Formula; Symmetry; System; Functional; Remark; Binding energy (positive if they attract) (Ca_Zr(0) + Ga_Zr(0) → Ca_Zr–Ga_Zr(0)) [eV]
monoclinic zirconia; No. 14; Ga–Ca defect pair (Ga_Zr–Ca_Zr); DFT-HSE06; "the host may rearrange around Ca_Zr–Ga_Zr(0); the host may rearrange around Ca_Zr(0); a level of Ca_Zr–Ga_Zr may be missing"; 1.04